Within r²SCAN, L12 Ni$_{3}$Ge (Pm$\bar{3}$m) is found to have a plasma energy of 1.91 eV, an RMS Fermi velocity of 1.63 ×10⁵ m/s and a ρλ of 25.3 ×10⁻¹⁶ Ω m².

Within r²SCAN, strontium rhenium hydride (SrReH$_{9}$) (P6$_{3}$/mmc) is found to have an average atomic basin volume of strontium from Bader analysis of 18.5 Å³, an average atomic basin volume of rhenium from Bader analysis of 13.3 Å³ and an average atomic basin volume of hydrogen from Bader analysis of 7.6 Å³.

Within r²SCAN, magnesium palladium boride (MgPd$_{3}$B) (P4/mbm) is found to have an average interband dielectric loss factor ε″ over the 800–2500 nm band of 23.

intermetallic Pd$_{7}$Au$_{2}$ (P$\bar{3}$1m) was studied in r²SCAN, where its closest Pd–Pd contact distance equals 2.76 Å, its closest Au–Au contact distance equals 2.80 Å and its shortest Pd–Au distance equals 2.80 Å.

Within r²SCAN, CdGeP$_{2}$ (P$\bar{4}$m2) (on the lattice of CdSnP2) is found to have a reflectance R at λ = 589 nm of 27.76 %, a real refractive index (589 nm) of 3.058, an imaginary part of the refractive index at 589 nm of 0.682, a real refractive index (193 nm) of 1.494 and an imaginary part of the refractive index at 193 nm of 2.384. Measurements on unstrained CdGeP2 (chalcopyrite, I-42d) find a refractive index of 3.15 (at 10600 nm).

intermetallic ZrHf$_{2}$Ru$_{3}$ (P4/mmm) was studied in PBEsol, where its lowest zone-centre optic mode frequency (negative when imaginary) equals 75.29 1/cm, its ρ$_{ph}$(300 K) in the ab plane equals 5.876 μΩ cm, its phonon contribution to the c-axis resistivity at 300 K equals 6.507 μΩ cm, its electron-phonon coupling constant λ equals 0.141 and its electronic mean free path at T = 300 K equals 39.78 nm.

a SrN$_{2}$O$_{6}$(100)/ferroelectric orthorhombic HfO$_{2}$(100) stack was studied in r2SCAN+rVV10 with HSE06 band edges, where its valence band lineup (SrN$_{2}$O$_{6}$ measured from HfO$_{2}$) equals -0.955 eV and its conduction band lineup (SrN$_{2}$O$_{6}$ measured from HfO$_{2}$) equals -1.21 eV.

magnesium tin oxide (MgSnO$_{2}$) (I4mm) was studied in rVV10, where its lowest zone-centre optic mode frequency (negative when imaginary) equals 200.0 1/cm.

iridium boride (IrB$_{3}$) (P6$_{3}$/mmc) was studied in r²SCAN, where its absorption cross section per unit volume of a small sphere in water from 400 to 700 nm equals 19 μm²/μm³ and its absorption cross section per unit volume of a small sphere in water from 700 to 1350 nm equals 9.7 μm²/μm³.

Within r²SCAN, lanthanum copper gallium germanide (LaCu$_{2}$GaGe) (I4mm) (on the lattice of LaRh2GaGe) is found to have a computed band gap of 0.00 eV.

Within r2SCAN+rVV10, a La$_{2}$Hf$_{2}$O$_{7}$(110)/RbNdSe$_{2}$(0001) junction is found to have a work of interfacial separation of 0.55 J m⁻², a shortest interfacial contact distance of 2.73 Å and an interface dipole potential of 1.85 eV.

platinum silver antimonide (Pt$_{6}$AgSb) (Fm$\bar{3}$m) was studied in r²SCAN, where its formation energy from the elements equals -0.12 eV per atom.